First-principles data

At the PBEsol level, In3NAs2 (space group P3m1) ((10-10)-plane biaxial strain: -1%) shows a lowest zone-center optical phonon frequency (negative if imaginary) of 32.06 cm⁻¹.

According to r²SCAN+rVV10, CoGe2N2S2 (space group C2/m) (at 2 GPa) has a lowest zone-center optical phonon frequency (negative if imaginary) of 146.0 cm⁻¹.

At the r2SCAN level, tantalum phosphide (TaP) (space group I4_1md) (-3.6% [001] uniaxial strain, lateral dimensions fixed) shows a lowest zone-center optical phonon frequency (negative if imaginary) of 149.2 cm⁻¹.

At the rVV10 level, BiSbTe5 (space group Cm) (-3% uniaxial strain along [010]) shows a lowest zone-center optical phonon frequency (negative if imaginary) of 33.42 cm⁻¹.

At the r2SCAN level, Ga4PAsSb2 (space group Pmm2) (ε_[010] = -0.75%, uniaxial) shows a lowest zone-center optical phonon frequency (negative if imaginary) of 58.17 cm⁻¹.

At the PBEsol level, NiAs-type AlAs (space group P63/mmc) (+2.4% biaxial strain in the (0001) plane, other dimensions held) shows a lowest zone-center optical phonon frequency (negative if imaginary) of 144.4 cm⁻¹.

According to r2SCAN, GaRhBa (space group P4/nmm) (keeping the SrRhGa lattice) has a lowest zone-center optical phonon frequency (negative if imaginary) of 62.87 cm⁻¹.

At the r2SCAN level, Rb3K3TeS2Se3 (space group R3) (+0.75% uniaxial strain along [1-100]) shows a lowest zone-center optical phonon frequency (negative if imaginary) of 43.12 cm⁻¹.

At the r2SCAN level, GaInN2 (space group Pmn2_1) shows a lowest zone-center optical phonon frequency (negative if imaginary) of 98.78 cm⁻¹, a mean phonon thermal conductivity κph at a temperature of 300 K of 66.57 W/m·K and an average lattice thermal conductivity of the isotopically pure crystal at 300 K of 70.51 W/m·K.

According to r2SCAN, CaSn2Se3 (space group P-3m1) has a lowest zone-center optical phonon frequency (negative if imaginary) of 29.49 cm⁻¹.

According to PBEsol, ZnNa4Sb2 (space group R-3m) has a lowest zone-center optical phonon frequency (negative if imaginary) of 19.62 cm⁻¹.

At the HSE06 level, Ta5Fe (space group P4/mmm) shows a lowest zone-center optical phonon frequency (negative if imaginary) of 50.87 cm⁻¹.

At the PET-MAD-S 1.6 (machine-learned potential) level, ZnCuHf4N2 (space group P-6m2) shows a lowest zone-center optical phonon frequency (negative if imaginary) of 41.53 cm⁻¹.

According to PET-MAD-S 1.6 (machine-learned potential), NaCl-type scandium monosulfide (-2.25% [001] uniaxial strain, lateral dimensions fixed) has a lowest zone-center optical phonon frequency (negative if imaginary) of 321.5 cm⁻¹.

At the r²SCAN+D3(BJ) level, Pt3HfS8 (space group P-3m1) ((0001)-plane biaxial strain: -3%) (remark: doubtful) shows a lowest zone-center optical phonon frequency (negative if imaginary) of 20.01 cm⁻¹.

At the PBEsol level, MoWAl2 (space group Fm-3m) shows a lowest zone-center optical phonon frequency (negative if imaginary) of 101.0 cm⁻¹.